Calculations on Ga5Sc2Zn [Pbam] with r²SCAN yield a Re ε_r at 633 nm wavelength of -4.4 and an imaginary dielectric function ε_2(633 nm) of 46. Calculations on MgNbRhZn [F-43m] with r²SCAN yield a Re ε_r at 633 nm wavelength of -6.0 and an imaginary dielectric function ε_2(633 nm) of 36. Calculations on Al6Ga5 [C2/m] with r²SCAN yield a Re ε_r at 633 nm wavelength of -57 and an imaginary dielectric function ε_2(633 nm) of 25. Calculations on AlBaMgPd [R3m] with r²SCAN yield a Re ε_r at 633 nm wavelength of -8.1 and an imaginary dielectric function ε_2(633 nm) of 6.6. With r²SCAN, we obtain for Al4Ge2Sr3 [P-62m] a Re ε_r at 633 nm wavelength of 0.66 and an imaginary dielectric function ε_2(633 nm) of 23. Calculations on Al4Ca2Cu3Pt [P-4m2] with r²SCAN yield a Re ε_r at 633 nm wavelength of -13 and an imaginary dielectric function ε_2(633 nm) of 13. Calculations on Hf6PdTe2 [P-62m] with r²SCAN yield a Re ε_r at 633 nm wavelength of -1.6 and an imaginary dielectric function ε_2(633 nm) of 20. With r²SCAN, we obtain for AgCdHgY [F-43m] a Re ε_r at 633 nm wavelength of -14 and an imaginary dielectric function ε_2(633 nm) of 13. With r²SCAN, we obtain for Au4Ca5Ge [P4/mmm] a Re ε_r at 633 nm wavelength of -8.4 and an imaginary dielectric function ε_2(633 nm) of 4.1. Calculations on 1T-VSeS [P3m1] with r²SCAN+rVV10 yield a Re ε_r at 633 nm wavelength of 4.8 and an imaginary dielectric function ε_2(633 nm) of 16. Calculations on AmOI [P4/nmm] with r²SCAN+rVV10 yield a Re ε_r at 633 nm wavelength of 4.9 and an imaginary dielectric function ε_2(633 nm) of 0.81. With r²SCAN, we obtain for GaNbSc [P4/nmm] a Re ε_r at 633 nm wavelength of -3.3 and an imaginary dielectric function ε_2(633 nm) of 20. With r²SCAN, we obtain for BiRhSc [F-43m] a Re ε_r at 633 nm wavelength of 17 and an imaginary dielectric function ε_2(633 nm) of 7.3. Calculations on HfRu4Sc3 [R-3m] with r²SCAN yield a Re ε_r at 633 nm wavelength of 8.7 and an imaginary dielectric function ε_2(633 nm) of 11. With r²SCAN+rVV10, we obtain for RbLuCuSe3 [Cmcm] a Re ε_r at 633 nm wavelength of 3.7 and an imaginary dielectric function ε_2(633 nm) of 1.4. With r²SCAN, we obtain for TbH3 [Fm-3m] a Re ε_r at 633 nm wavelength of 9.4 and an imaginary dielectric function ε_2(633 nm) of 14.